Simulation summary

Within r2SCAN + spin-orbit coupling, K2NaInH6 [Fm-3m] is found to have a r2SCAN gap with the coupling of 1.74 eV.
Within r2SCAN + spin-orbit coupling, Na2CeGeTe4 [P2/m, #10] is found to have a r2SCAN gap with the coupling of 0.26 eV.
Rb2Na3H5 [C2/m, #12] was studied in r2SCAN + spin-orbit coupling, where its r2SCAN gap with the coupling equals 3.66 eV.
Within r2SCAN + spin-orbit coupling, C22H27CoO6Ti [P1, #1] is found to have a r2SCAN gap with the coupling of 2.21 eV.
Within r2SCAN + spin-orbit coupling, KH2PO4 [P2/c, #13] is found to have a r2SCAN gap with the coupling of 5.65 eV. When KH2PO4 (I-42d) is measured, the optical gap is 7.0 eV (approximate one-photon absorption edge).
Within r2SCAN + spin-orbit coupling, Cs5AcO4 [C2/m, #12] is found to have a r2SCAN gap with the coupling of 1.35 eV.
Within r2SCAN + spin-orbit coupling, hexacelsian (BaAl2Si2O8) [P-3, #147] is found to have a r2SCAN gap with the coupling of 5.57 eV.
Within r2SCAN + spin-orbit coupling, ThH2I2 [R-3m, #166] is found to have a r2SCAN gap with the coupling of 2.29 eV.